crystal & symmetry & system & theory & remark & result \\
\hline
Ca5P3F & P63/mcm & holes & r2SCAN + SOC & - & thermoelectric power at 900 K and a carrier density of 1e+18 cm⁻³ 452 μV K⁻¹; thermoelectric power at 900 K and a carrier density of 1e+19 cm⁻³ 268 μV K⁻¹; thermoelectric power at 900 K and a carrier density of 1e+20 cm⁻³ 109 μV K⁻¹ \\
TeSO4 & Ima2 & holes & HSE06 + SOC & - & thermoelectric power at 900 K and a carrier density of 1e+18 cm⁻³ 806 μV K⁻¹; thermoelectric power at 900 K and a carrier density of 1e+19 cm⁻³ 608 μV K⁻¹; thermoelectric power at 900 K and a carrier density of 1e+20 cm⁻³ 409 μV K⁻¹; thermoelectric power at 900 K and a carrier density of 1e+21 cm⁻³ 208 μV K⁻¹ \\
Nd2Ti2O5S2 & I4/mmm, #139 & CB electrons & HSE06 & - & thermoelectric power at 900 K and a carrier density of 1e+18 cm⁻³ -667 μV K⁻¹; thermoelectric power at 900 K and a carrier density of 1e+19 cm⁻³ -468 μV K⁻¹; thermoelectric power at 900 K and a carrier density of 1e+20 cm⁻³ -271 μV K⁻¹; thermoelectric power at 900 K and a carrier density of 1e+21 cm⁻³ -90 μV K⁻¹ \\
AuAsS & Pca21 & holes & r2SCAN + SOC & The undoped crystal's own electrons and holes change the coefficient by 10 μV/K or more up to 10¹⁸ per cm³ at 600 K and up to 10¹⁹ at 900 K, and the second set's often at heavier doping and lower temperature too. Those values hang on the gap, and on giving electrons and holes the same relaxation time. r2SCAN usually makes a gap too narrow. HSE06 gives these bands a gap of 0.84 eV & thermoelectric power at 900 K and a carrier density of 1e+18 cm⁻³ 35 μV K⁻¹; thermoelectric power at 900 K and a carrier density of 1e+19 cm⁻³ 275 μV K⁻¹; thermoelectric power at 900 K and a carrier density of 1e+20 cm⁻³ 289 μV K⁻¹; thermoelectric power at 900 K and a carrier density of 1e+21 cm⁻³ 108 μV K⁻¹ \\
ordered CuInTe1.5S0.5 & C2, #5 & positive charge carriers (holes) & r2SCAN + SOC & The undoped crystal's own electrons and holes change the coefficient by 10 μV/K or more up to 10¹⁸ per cm³ at 600 K and up to 10¹⁹ at 900 K, and the second set's often at heavier doping and lower temperature too. Those values, of which some even have their sign reversed, hang on the gap, and on giving electrons and holes the same relaxation time. r2SCAN usually makes a gap too narrow. HSE06 gives these bands a gap of 0.85 eV & thermoelectric power at 900 K and a carrier density of 1e+18 cm⁻³ -118 μV K⁻¹; thermoelectric power at 900 K and a carrier density of 1e+19 cm⁻³ 238 μV K⁻¹; thermoelectric power at 900 K and a carrier density of 1e+20 cm⁻³ 267 μV K⁻¹; thermoelectric power at 900 K and a carrier density of 1e+21 cm⁻³ 123 μV K⁻¹ \\
RbLuS2 & R-3m & holes & HSE06 + SOC & - & thermoelectric power at 900 K and a carrier density of 1e+18 cm⁻³ 679 μV K⁻¹; thermoelectric power at 900 K and a carrier density of 1e+19 cm⁻³ 482 μV K⁻¹; thermoelectric power at 900 K and a carrier density of 1e+20 cm⁻³ 290 μV K⁻¹; thermoelectric power at 900 K and a carrier density of 1e+21 cm⁻³ 130 μV K⁻¹ \\
LiNbO3-type ZnGeO3 & - & positive charge carriers (holes) & r2SCAN + SOC & - & thermoelectric power at 900 K and a carrier density of 1e+18 cm⁻³ 840 μV K⁻¹; thermoelectric power at 900 K and a carrier density of 1e+19 cm⁻³ 642 μV K⁻¹; thermoelectric power at 900 K and a carrier density of 1e+20 cm⁻³ 443 μV K⁻¹; thermoelectric power at 900 K and a carrier density of 1e+21 cm⁻³ 247 μV K⁻¹ \\
La2ZnO4 & C2/m & holes & HSE06 + SOC & - & thermoelectric power at 900 K and a carrier density of 1e+18 cm⁻³ 836 μV K⁻¹; thermoelectric power at 900 K and a carrier density of 1e+19 cm⁻³ 638 μV K⁻¹; thermoelectric power at 900 K and a carrier density of 1e+20 cm⁻³ 440 μV K⁻¹; thermoelectric power at 900 K and a carrier density of 1e+21 cm⁻³ 243 μV K⁻¹ \\
Ag2MgO4 & I41/a, #88 & CB electrons & r2SCAN + SOC & The undoped crystal's own electrons and holes change the coefficient by 10 μV/K or more up to 10¹⁸ per cm³ at 900 K, and the second set's often at heavier doping and lower temperature too. Those values hang on the gap, and on giving electrons and holes the same relaxation time. r2SCAN usually makes a gap too narrow & thermoelectric power at 900 K and a carrier density of 1e+18 cm⁻³ -709 μV K⁻¹; thermoelectric power at 900 K and a carrier density of 1e+19 cm⁻³ -542 μV K⁻¹; thermoelectric power at 900 K and a carrier density of 1e+20 cm⁻³ -346 μV K⁻¹; thermoelectric power at 900 K and a carrier density of 1e+21 cm⁻³ -165 μV K⁻¹ \\
CaLa2Ta2N6 & I4/mmm & electrons & r2SCAN + SOC & The undoped crystal's own electrons and holes change the coefficient by 10 μV/K or more up to 10¹⁹ per cm³ at 600 K and up to 10¹⁹ at 900 K, and the second set's often at heavier doping and lower temperature too. Those values hang on the gap, and on giving electrons and holes the same relaxation time. r2SCAN usually makes a gap too narrow. HSE06 gives these bands a gap of 0.78 eV & thermoelectric power at 900 K and a carrier density of 1e+18 cm⁻³ -149 μV K⁻¹; thermoelectric power at 900 K and a carrier density of 1e+19 cm⁻³ -189 μV K⁻¹; thermoelectric power at 900 K and a carrier density of 1e+20 cm⁻³ -191 μV K⁻¹; thermoelectric power at 900 K and a carrier density of 1e+21 cm⁻³ -73 μV K⁻¹ \\
In2Te2Se & Cc, #9 & CB electrons & r2SCAN + SOC & - & thermoelectric power at 900 K and a carrier density of 1e+18 cm⁻³ -510 μV K⁻¹; thermoelectric power at 900 K and a carrier density of 1e+19 cm⁻³ -327 μV K⁻¹; thermoelectric power at 900 K and a carrier density of 1e+20 cm⁻³ -205 μV K⁻¹; thermoelectric power at 900 K and a carrier density of 1e+21 cm⁻³ -106 μV K⁻¹ \\
BaAl2Si3O4N4 & Cmc21, #36 & positive charge carriers (holes) & HSE06 + SOC & - & thermoelectric power at 900 K and a carrier density of 1e+18 cm⁻³ 778 μV K⁻¹; thermoelectric power at 900 K and a carrier density of 1e+19 cm⁻³ 580 μV K⁻¹; thermoelectric power at 900 K and a carrier density of 1e+20 cm⁻³ 381 μV K⁻¹; thermoelectric power at 900 K and a carrier density of 1e+21 cm⁻³ 185 μV K⁻¹ \\